Crystal; Symmetry; System; Functional; Cubic force at classical thermal amplitudes (% of harmonic); 4ph percentage of the scattering rate of heat-carrying modes; Percentage contribution of tunneling to thermal conductivity
Ho2HgO4; C2/m; at 600 K; r2SCAN; 22; 14; 17